PET-OMat-S+D3(BJ) (machine-learned potential) gives CdHgTe2 (space group P3m1) a volume of the conventional unit cell of 139.8 Å³ and a number of formula units Z of 1.
MACE-MPA-0 (machine-learned potential) gives AlNb3 (space group R-3m) a unit cell volume (hexagonal axes) of 211.3 Å³, a number of atoms in the cell of 12 and a volume per atom of 17.61 Å³.